First-principles data

Q: What does r2SCAN+rVV10 give for AgAlSiTe4 in I-4, no. 82?
A: The hull distance is 0.0 meV per atom, the cohesive energy per atom is 3.38 eV atom⁻¹, the density is 5.26 g/cm^3 and the heat of formation with spin-orbit effects included is -0.261 eV atom⁻¹.

Task: estimate the r2SCAN+rVV10 result for Na2CaCeTe4 in P2/m, no. 10.
Answer: hull distance 33 meV per atom, cohesive energy per atom 3.80 eV atom⁻¹, density 4.77 g/cm^3 and heat of formation with spin-orbit effects included -1.447 eV atom⁻¹